PET-MAD-S 1.6 (machine-learned potential) gives InBPSb [P3m1] a GH of 42.13 GPa, an E_VRH of 106.8 GPa, a C11 of 139.7 GPa, a C12 of 45.85 GPa, a C13 of 31.07 GPa and a C33 of 196.7 GPa.